When Pu$_3$BiRb$_3$Se$_8$ [#12] is calculated with r²SCAN+rVV10, the total spin moment per formula unit is 14.00 μB.

We ran DFT (r2SCAN) on TiPbO$_4$ [#109] and found that its magnetic moment is 0.00 μB/formula unit.

When Ca$_2$N [#166] is calculated with r²SCAN+rVV10, the net magnetic moment is 0.00 μB per formula unit.

When MoHgSe$_2$ [#187] is calculated with r²SCAN+rVV10, the net moment is 0.00 μB/formula unit.

When SnTl$_3$K$_3$O$_8$ [#166] is calculated with DFT (r2SCAN), the magnetic moment is 0.00 μB/formula unit.

When Ag$_3$GeO$_4$ [#218] is calculated with DFT (r2SCAN), the magnetic moment per formula unit is 1.00 μB.

We ran DFT (PBE) on PbCuGd [#194] (remark: other calculations of this phase find no net moment) and found that its magnetic moment per formula unit is 7.09 μB.

We ran DFT (r2SCAN) on WCaSr$_2$O$_6$ [#59] and found that its total spin moment is 0.00 μB/formula unit.

When TaCsCl$_6$ [#216] is calculated with rev-vdW-DF2, the total magnetic moment per formula unit is 0.00 μB.

We ran r²SCAN+rVV10 on Pd$_5$Mg$_4$Sb$_4$ [#215] and found that its magnetic moment is 0.00 μB per formula unit.

We ran PBE0 on trippkeite CuAs$_2$O$_4$ and found that its total spin moment is 1.00 μB/formula unit.

When VO$_2$Cl [#62] is calculated with r²SCAN+rVV10, the net magnetic moment is 0.00 μB per formula unit.